Calculated properties

Ti2NbAl in Cmcm
functional: r2SCAN meta-GGA
bulk modulus K: 134 GPa

LiNb3O8 in C2/c
functional: r2SCAN meta-GGA
bulk modulus K: 106 GPa

Sc2MnH6 in Fm-3m, #225
functional: r2SCAN meta-GGA
bulk modulus K: 109 GPa

LiAl2Te3I in Cm, #8
functional: r2SCAN+rVV10
bulk modulus K: 23 GPa